First-principles data

* amorphous Sb50Ge6Te28S16: r²SCAN with HSE06's shift (remark: a learned potential made the glass) real part of the refractive index at 1550 nm 4.893
* amorphous As44Ge25Se31: r²SCAN with HSE06's shift (remark: a learned potential made the glass) real part of the refractive index at 1550 nm 3.473
* non-crystalline Ga₂₇Sb₁₀Ge₈Te₅₅: r²SCAN with HSE06's shift (remark: a learned potential made the glass) real part of the refractive index at 1550 nm 3.998